The (301) surface of Co4Pt5 (space group I4/mmm) (ending in Co4Pt5 over Co4Pt5) was studied in r2SCAN, where its outer atoms move out from slab middle (Pt) equals 0.02 Å and its outer atoms move out from slab middle (Co) equals -0.12 Å. Within HSE06, AgPdSnS4 (space group Imma) is found to have a sizes of the largest moments within atomic spheres (Pd) of 0.42 μB and a sizes of the largest moments within atomic spheres (S) of 0.14 μB. Within r2SCAN+rVV10, C8H9BrO2 (space group Pnma, no. 62) is found to have a volume of 9.8 Å³ per atom. Nb6FeRu5 (space group C2/m, no. 12) was studied in r2SCAN, where its magnetic moment equals 0.00 μB per atom. ZrNb2Pd3Zn6 (space group Imm2) was studied in HISS, where its density of states within about 0.4 eV of the Fermi level equals 0.262 states/eV per atom. Within PBEsol+DMFT at 600 K with a fixed double counting, Co3Cu5 (space group Pmmm, no. 47) (double counting: fixed, bands: pbesol, kelvin: 600) is found to have a magnetic ions' share of the states at the poorer edge of the gap by DMFT, taken as 0 if there is no gap or a wide band sets it of 0.00 %. Within r2SCAN+rVV10, K3PtP2 (space group C2/c) is found to have an absorption of a small sphere in water (400 to 700 nm) of 8.4 μm²/μm³ and an absorption of a small sphere in water (700 to 1350 nm) of 4.6 μm²/μm³. A random alloy of Cu3AsS3.583Se0.417 (space group I-42m) was studied in HSE06, where its computed least direct gap equals 0.76 eV. SbNbO4 (space group Cmc21, no. 36) (biaxial ε∥ = -0.8%, (001) plane) was studied in r2SCAN+SOC, where its computed band gap equals 2.50 eV. Experimentally, unstrained SbNbO4 (Pna21) has a band gap of 3.1 eV (powder). Within PET-OMat-S (machine-learned potential), Mn2Pd3Ag6 (space group C2/m, no. 12) is found to have a formation energy of -0.06 eV per atom. hafnium aluminum lanthanum oxide glass (Hf0.67Al0.18La0.15O1.835) was studied in r2SCAN+rVV10 (remark: a learned potential made the glass), where its density equals 8.00 g/cm³. Within r2SCAN+rVV10, HfGeO4 (001) (I41/a)/Xe (100) (Fm-3m) is found to have a work of separation of 0.149 J/m², a shortest distance across of 3.48 Å and an interface dipole of 0.114 eV.